Computed values

At the PBEsol+DMFT level, the (010) surface of NbCoAs (Pnma, no. 62) (5.6 Å film) shows a Sommerfeld coefficient γ of 9.096 mJ/(mol K²). At the PBEsol+DMFT level, AgCu2GaSe4 (I-42m) shows a Sommerfeld coefficient γ of 16.632 mJ/(mol K²). According to PBEsol+DMFT, cobalt monoboride (CoB) (I4_1/amd, no. 141) has a Sommerfeld coefficient γ of 4.258 mJ/(mol K²). Experiment gives CoB (Pnma) a Sommerfeld coefficient of 0.66 mJ/(mol K²). According to r2SCAN, monazite-type plutonium(III) orthophosphate (PuPO4) has a vib. entropy (50 K) of 10.2 J/(mol K), a vib. entropy (100 K) of 33.6 J/(mol K), a vib. entropy (200 K) of 78.6 J/(mol K), a vib. entropy (298 K) of 114.6 J/(mol K), a vib. entropy (600 K) of 196.8 J/(mol K) and a vib. entropy (1000 K) of 267.0 J/(mol K). According to r2SCAN, BaRh2In3 (Cmcm, no. 63) has a formation energy relative to the convex hull of 2 meV/atom, a cohesive energy of 3.92 eV/atom, a DOS at the Fermi level of 0.45 per eV per atom, a γ_bare of 6.42 mJ/(mol K²) and a density of 8.06 g/cm³. According to r2SCAN, SrMg4Au5 (P4/mmm, no. 123) has a formation energy relative to the convex hull of 46 meV/atom, a cohesive energy of 3.19 eV/atom, a DOS at the Fermi level of 0.35 per eV per atom, a γ_bare of 8.3 mJ/(mol K²), a density of 10.08 g/cm³ and a formation energy with SOC of -0.620 eV/atom. According to r2SCAN, Cr3Co3B8 (Pmm2, no. 25) has a formation energy relative to the convex hull of 25 meV/atom, a cohesive energy of 5.61 eV/atom, a DOS at the Fermi level of 0.38 per eV per atom, a γ_bare of 12.6 mJ/(mol K²) and a density of 6.51 g/cm³. According to PBEsol+DMFT, RuPt2Al4 (R-3m, no. 166) has a Sommerfeld coefficient γ of 4.571 mJ/(mol K²). According to PBEsol+DMFT, the (100) surface of HfNbAu (P4/nmm) (6.8 Å film) has a Sommerfeld coefficient γ of 8.025 mJ/(mol K²). According to r2SCAN, Y4RuCd (F-43m) has a vib. entropy (50 K) of 41.4 J/(mol K), a vib. entropy (100 K) of 110.4 J/(mol K), a vib. entropy (200 K) of 202.8 J/(mol K), a vib. entropy (298 K) of 260.4 J/(mol K), a vib. entropy (600 K) of 363.6 J/(mol K) and a vib. entropy (1000 K) of 439.8 J/(mol K). According to r2SCAN+rVV10, harmonic, Ag2HgSnSeS3 (Cm, no. 8) has a first phonon band gap edge ratio from r2SCAN (upper/lower, 1 when there is no gap) of 1.17, an E_ZPE (r2SCAN) of 28.0 meV/atom and a r2SCAN vibrational entropy at 298 K of 342.4 J/(mol K). According to PBEsol+DMFT, MoIr2Co (Cmcm, no. 63) has a Sommerfeld coefficient γ of 11.388 mJ/(mol K²).